{"formula": "Cu with 0.2% Ta, 200 nm grains and Σ5(100) twist boundaries", "xc": "PBE activation and segregation energies in a Korhonen-type stress, solute and void model", "log10 of the lifetime in hours": 4.53}